## monoclinic Sr₃As₂F in C2/c
r²SCAN+rVV10 results
electron density of states mass: 3.2 m_e
effective density of conduction states at 300 K: 1.4e+20 per cm³
distance to the next conduction band: 0.25 eV
hole mass: 1.3 m_e
hole density of states mass: 2.1 m_e
effective density of valence states at 300 K: 7.8e+19 per cm³

## SrCuNb2O6F in I-4m2
r2SCAN meta-GGA results
electron density of states mass: 1.5 m_e
effective density of conduction states at 300 K: 4.6e+19 per cm³
distance to the next conduction band: 0.01 eV
hole mass: 8.3 m_e
hole density of states mass: 12 m_e
effective density of valence states at 300 K: 1.1e+21 per cm³

## C20H20MnN6O10 in P-1
r²SCAN+rVV10 results
electron density of states mass: 5.3 m_e
effective density of conduction states at 300 K: 3.1e+20 per cm³
distance to the next conduction band of its spin: 0.01 eV
distance to the conduction bottom of the other spin: 0.00 eV
hole density of states mass: 11 m_e
effective density of valence states at 300 K: 8.6e+20 per cm³

## C15H21Br3 in R3
r²SCAN+rVV10 results
electron density of states mass: 6.4 m_e
effective density of conduction states at 300 K: 4.1e+20 per cm³
distance to the next conduction band: 0.00 eV
hole mass: 10 m_e
hole density of states mass: 10 m_e
effective density of valence states at 300 K: 7.9e+20 per cm³

## triclinic Ca₄MnFe₃Si₁₀O₃₀ in P1
r²SCAN+U results
electron density of states mass: 14 m_e
effective density of conduction states at 300 K: 1.3e+21 per cm³
distance to the next conduction band of its spin: 0.73 eV
hole mass: 16 m_e
hole density of states mass: 10 m_e
effective density of valence states at 300 K: 7.9e+20 per cm³

## orthorhombic CaY₂S₄ in Cmcm
r2SCAN meta-GGA results
electron density of states mass: 0.78 m_e
effective density of conduction states at 300 K: 1.7e+19 per cm³
distance to the next conduction band: 0.02 eV
hole mass: 0.91 m_e
hole density of states mass: 1.4 m_e
effective density of valence states at 300 K: 4.3e+19 per cm³

## triclinic Ba₂Cu₂Te₄O₁₁Br₂ in P-1
r2SCAN meta-GGA results
electron density of states mass: 8.4 m_e
effective density of conduction states at 300 K: 6.1e+20 per cm³
distance to the next conduction band of its spin: 0.00 eV
distance to the conduction bottom of the other spin: 0.01 eV
hole mass: 1.6 m_e
hole density of states mass: 2.6 m_e

## double perovskite Sr₂NdBiO₆
r2SCAN meta-GGA results
electron density of states mass: 0.56 m_e
effective density of conduction states at 300 K: 1e+19 per cm³
distance to the next conduction band: 0.31 eV
hole mass: 3.9 m_e
hole density of states mass: 8.2 m_e
effective density of valence states at 300 K: 5.9e+20 per cm³